r2SCAN predicts that B1 Cu1 Pt3 (C2/m) has an absorption cross section per unit volume of a small sphere in water from 400 to 700 nm of 21 μm²/μm³ and an absorption cross section per unit volume of a small sphere in water from 700 to 1350 nm of 4.3 μm²/μm³.
r²SCAN+rVV10 predicts that Mg2 N2 Ta1 (P6_3/mmc) has a B_0 of 139 GPa.